{"compound": "Mg2InSbO6", "space_group": "R3, no. 146", "method": "r2SCAN meta-GGA", "largest longitudinal piezoelectric stress constant [C/m²]": 0.41, "largest longitudinal piezoelectric charge coefficient [pC/N]": 1.7, "maximum shear piezoelectric charge constant [pC/N]": 3.6, "magnitude of the piezoelectric charge constant under hydrostatic pressure [pC/N]": 2.0, "maximum g33 over all directions [mV m/N]": 19.7, "maximum k_t² [%]": 0.6}
{"compound": "YInSe3", "space_group": "P3m1, no. 156", "method": "r²SCAN+rVV10 and r²SCAN", "largest longitudinal piezoelectric stress constant [C/m²]": 0.71, "largest longitudinal piezoelectric charge coefficient [pC/N]": 18.0, "maximum shear piezoelectric charge constant [pC/N]": 15.2, "magnitude of the piezoelectric charge constant under hydrostatic pressure [pC/N]": 15.2, "maximum g33 over all directions [mV m/N]": 198, "maximum k_t² [%]": 13.1}
{"compound": "ZrSeS", "space_group": "P3m1, no. 156", "method": "r²SCAN+rVV10 and r²SCAN", "largest longitudinal piezoelectric stress constant [C/m²]": 0.30, "largest longitudinal piezoelectric charge coefficient [pC/N]": 3.9, "maximum shear piezoelectric charge constant [pC/N]": 7.4, "magnitude of the piezoelectric charge constant under hydrostatic pressure [pC/N]": 0.8, "maximum g33 over all directions [mV m/N]": 12.4, "maximum k_t² [%]": 0.2}
{"compound": "V3S5", "space_group": "P1", "method": "r²SCAN+U and PBEsol+U", "largest longitudinal piezoelectric stress constant [C/m²]": 1.03, "largest longitudinal piezoelectric charge coefficient [pC/N]": 15.3, "maximum shear piezoelectric charge constant [pC/N]": 24.9, "magnitude of the piezoelectric charge constant under hydrostatic pressure [pC/N]": 13.3, "maximum g33 over all directions [mV m/N]": 105, "maximum k_t² [%]": 8.8}